When AgNiAu3Sn (No. 160) is calculated with PET-OMat-S (machine-learned potential) (remark: doubtful: the cell and its end members may not have kept one structure), the energy of mixing from AgNi4Sn and AgAu4Sn in the F-43m structure is 15.69 meV/atom.